Computed values

- CaBa<sub>2</sub> in R-3m, No. 166: r²SCAN ε″ (interband, 0.5 eV) 35, ε″ (interband, 0.75 eV) 34, ε″ (interband, 1 eV) 24, ε″ (interband, 1.25 eV) 22, ε″ (interband, 1.5 eV) 18, ε″ (interband, 2 eV) 9.1
- CuIrHfSc (110) in F-43m, No. 216, thickness t = 6.8 Å: SevenNet-0 (machine-learned potential) surface energy per unit area 1.20 J m-2
- Sn<sub>3</sub>In<sub>3</sub>Y<sub>2</sub> in Pmmm, No. 47: r²SCAN worst-axis ρ<sub>0λ</sub> 12.5 ×10⁻¹⁶ Ω m²
- Y2Cu3Ga5 in Ibam: r²SCAN bulk elastic modulus 101 GPa
- YB<sub>3</sub>H<sub>12</sub> in Fm-3c, No. 226, boron-site silicon (Si<sub>B</sub>): r2SCAN with HSE06 band edges PL FWHM (300 K, hole capture, initial charge 0) 1.05 eV
- half-Heusler BiNiDy, bismuth-site tellurium (Te<sub>Bi</sub>), in the growth environment that most promotes this defect: r2SCAN with HSE06 band edges defect formation enthalpy with the Fermi energy at midgap 0.55 eV
- InBi<sub>2</sub>S<sub>4</sub>Cl in C2/m, No. 12: r2SCAN+rVV10 stiffness coefficient c<sub>11</sub> 82.4 GPa, stiffness coefficient c<sub>12</sub> 40.5 GPa, stiffness coefficient c<sub>13</sub> 30.7 GPa, stiffness coefficient c<sub>22</sub> 116 GPa, stiffness coefficient c<sub>23</sub> 34.7 GPa, stiffness coefficient c<sub>33</sub> 90.6 GPa
- AgNa<sub>2</sub>CsO<sub>2</sub> in I4/mmm, No. 139: MACE-MPA-0 (machine-learned potential) G<sub>H</sub> 8.74 GPa, VRH Young's modulus 23.95 GPa, elastic constant C<sub>11</sub> 43.47 GPa, elastic constant C<sub>12</sub> 22.92 GPa, elastic constant C<sub>13</sub> 24.12 GPa, elastic constant C<sub>33</sub> 49.22 GPa
- Mo<sub>2</sub>NbHfN<sub>4</sub> in P-3m1, No. 164, P-3m1-ordered, unlike-pair fraction 0%: PBEsol formation enthalpy -0.96 eV atom⁻¹
- RbBaTiTaO6 in R3m: r²SCAN bulk elastic modulus 115 GPa
- PtPdHf in I4mm, No. 107: r²SCAN wavelength of the reflectance dip 500 nm, reflectivity at the dip wavelength 37 %
- Y3Co2Ge4 in C2/m, (100) surface, ending in half a plane of Y over Ge: r²SCAN vacuum work function 2.97 eV